Calculated properties

At the r²SCAN+rVV10 level, Y2NBr2Cl (C2/m) shows an rms displacement of Br along the a axis at 298 K of 0.108 Å, a root-mean-square displacement of bromine atoms along b at 298 K of 0.109 Å, a root-mean-square displacement of bromine along the c axis at 298 K of 0.101 Å, an rms displacement of Cl along the a axis at 298 K of 0.107 Å, a root-mean-square displacement of chlorine atoms along b at 298 K of 0.105 Å and a root-mean-square displacement of chlorine along the c axis at 298 K of 0.108 Å.
At the HSE06 level, Mo4Nb3Li3B20 (Imm2) shows a calculated Eg of 0.00 eV.
At the r²SCAN+rVV10 level, Mo2B(211) grown on BaZrO3(100) shows a shortest nearest-neighbour distance across the interface of 2.14 Å and a dipole-induced potential shift at the interface of 1.75 eV.
At the r²SCAN+rVV10 level, RbAgO(101) grown on BiTaO4(010) shows a work of separation of 0.904 J m⁻², a shortest nearest-neighbour distance across the interface of 2.13 Å and a dipole-induced potential shift at the interface of -0.178 eV.
According to r²SCAN, InZn4Cu15 (P4/mmm) has a density of states at the Fermi level of 0.27 per eV per atom.
At the r²SCAN level, crystalline V3TaN4 on amorphous HfO2 with 4.5 O/nm² between them (remark: a learned potential made the glass; this method failed its lab check) shows an EWF of 5.211 eV.
According to r²SCAN, SnRuFeHf (F-43m) (600 K) has a wavenumber below which vibrational modes carry 50% of the heat current of 92 cm^-1 and a wavenumber below which vibrational modes carry 90% of the heat current of 166 cm^-1.
According to HSE06, SnMgAsP (I2_12_12_1) has a calculated Eg of 1.66 eV.
At the r²SCAN level, MnBiAg2S4 (Pmn2_1) shows an elastic stiffness C44 of 6.4 GPa, an elastic stiffness C55 of 7.2 GPa and an elastic stiffness C66 of 7.5 GPa.
At the WC level, AlNb2Ta (P4/mmm) shows a mean density of states in a window of roughly ±0.2 eV centred on EF of 0.623 states/eV per atom.
At the r²SCAN+rVV10 level, the (311) surface plane of Mn2Nb (Fd-3m) shows a surface energy per unit area of 2.58 J m⁻².
According to r²SCAN+rVV10, VTe3 (Cmcm) has a heat of formation of -0.25 eV per atom.